Q: What does r²SCAN give for KCuCoSe3 [P21/m]?
A: The E_above_hull is 52 meV per atom, the cohesive energy of the solid is 3.41 eV atom⁻¹, the density of states at the Fermi level is 0.50 per eV per atom, the unrenormalised electronic heat capacity coefficient is 7.02 mJ/(mol K²) and the D<sub>calc</sub> is 5.10 g cm⁻³.

Task: estimate the r²SCAN result for Cr3Si-type Mo<sub>3</sub>Pt.
Answer: directionally averaged linear coefficient of thermal expansion (CTE) at 300 K 7.193 ppm/°C, Grüneisen parameter at 300 K 2.361, C<sub>p</sub>(300 K) 98.80 J/(mol K) and entropy S at T = 298.15 K 140.08 J/(mol K)

Task: estimate the r²SCAN result for cuspidine (Ca<sub>4</sub>F<sub>2</sub>O<sub>7</sub>Si<sub>2</sub>).
Answer: constant-volume heat capacity at 50 K 38 J/(mol K), constant-volume heat capacity at 100 K 118 J/(mol K), constant-volume heat capacity at 200 K 225 J/(mol K), constant-volume heat capacity at 298 K 278 J/(mol K), constant-volume heat capacity at 600 K 339 J/(mol K) and constant-volume heat capacity at 1000 K 360 J/(mol K)

Q: What does r²SCAN give for CdCu<sub>2</sub>S<sub>2</sub>Se<sub>2</sub>Sn [C2, No. 5]?
A: The vibrational contribution to the entropy at 50 K is 46.4 J/(mol K), the vibrational contribution to the entropy at 100 K is 116.8 J/(mol K), the vibrational contribution to the entropy at 200 K is 224.0 J/(mol K), the vibrational contribution to the entropy at 298 K is 296.8 J/(mol K), the vibrational contribution to the entropy at 600 K is 432.0 J/(mol K) and the vibrational contribution to the entropy at 1000 K is 532.8 J/(mol K).

Task: estimate the r²SCAN result for Mg<sub>4</sub>PtRh [C2/m, No. 12].
Answer: E_above_hull 34 meV per atom, cohesive energy of the solid 3.54 eV atom⁻¹, density of states at the Fermi level 0.28 per eV per atom, unrenormalised electronic heat capacity coefficient 3.90 mJ/(mol K²), D<sub>calc</sub> 6.36 g cm⁻³ and formation energy with SOC -0.536 eV atom⁻¹

Task: estimate the r²SCAN result for AgAlO<sub>2</sub> [P6<sub>3</sub>/mmc, No. 194].
Answer: constant-volume heat capacity at 50 K 10.8 J/(mol K), constant-volume heat capacity at 100 K 26.4 J/(mol K), constant-volume heat capacity at 200 K 55.2 J/(mol K), constant-volume heat capacity at 298 K 72.8 J/(mol K), constant-volume heat capacity at 600 K 91.2 J/(mol K) and constant-volume heat capacity at 1000 K 96.4 J/(mol K)

Task: estimate the r²SCAN result for Ir<sub>2</sub>RuY<sub>5</sub> [Pbam, No. 55].
Answer: E_above_hull 71 meV per atom, cohesive energy of the solid 5.74 eV atom⁻¹, density of states at the Fermi level 0.59 per eV per atom, unrenormalised electronic heat capacity coefficient 11.20 mJ/(mol K²), D<sub>calc</sub> 8.13 g cm⁻³ and formation energy with SOC -0.574 eV atom⁻¹

Task: estimate the r²SCAN result for Tl2Zr3OF12 [R-3m].
Answer: constant-volume heat capacity at 50 K 88 J/(mol K), constant-volume heat capacity at 100 K 191 J/(mol K), constant-volume heat capacity at 200 K 322 J/(mol K), constant-volume heat capacity at 298 K 380 J/(mol K), constant-volume heat capacity at 600 K 428 J/(mol K) and constant-volume heat capacity at 1000 K 441 J/(mol K)

Task: estimate the r²SCAN result for double perovskite Ba<sub>2</sub>IrLuO<sub>6</sub>.
Answer: E_above_hull 0.0 meV per atom, cohesive energy of the solid 5.89 eV atom⁻¹, density of states at the Fermi level 0.30 per eV per atom, unrenormalised electronic heat capacity coefficient 7.2 mJ/(mol K²), D<sub>calc</sub> 8.62 g cm⁻³ and formation energy with SOC -2.650 eV atom⁻¹

Q: What does PET-MAD, harmonic, at constant volume, on a structure that the potential relaxed and DFT didn't give for Li<sub>3</sub>NbO<sub>3</sub> [Pmn2<sub>1</sub>, No. 31]?
A: The constant-volume heat capacity C<sub>V</sub> at 298 K (MLIP, harmonic approximation) is 126.7 J/(mol K).

Q: What does r²SCAN give for Ga<sub>5</sub>Rh<sub>2</sub> [C2/c, No. 15]?
A: The E_above_hull is 12 meV per atom, the cohesive energy of the solid is 4.07 eV atom⁻¹, the density of states at the Fermi level is 0.21 per eV per atom, the unrenormalised electronic heat capacity coefficient is 3.50 mJ/(mol K²) and the D<sub>calc</sub> is 8.29 g cm⁻³.

Task: estimate the r²SCAN result for Cr<sub>2</sub>S<sub>4</sub>V [C2/m, No. 12].
Answer: vibrational contribution to the entropy at 100 K 35.7 J/(mol K), vibrational contribution to the entropy at 200 K 107.1 J/(mol K), vibrational contribution to the entropy at 298 K 163.8 J/(mol K), vibrational contribution to the entropy at 600 K 277.9 J/(mol K) and vibrational contribution to the entropy at 1000 K 364.7 J/(mol K)